When a (001) slab of LaCoAsN in P4/nmm (outermost layer La, subsurface N) is calculated with r2SCAN, the WF is 1.94 eV.
When a (001) slab of SrNiSi3 in I4mm (outermost layer half a plane of Sr, subsurface Si) is calculated with r2SCAN, the WF is 2.39 eV.
When a (11-20) slab of BaPdAs in P-6m2 (6.5 Å film) is calculated with PBEsol, the WF is 3.21 eV.
We ran r2SCAN on a (11-22) slab of Ca23PtSb8(BO3)8 in P-6m2 and found that its WF is 2.69 eV.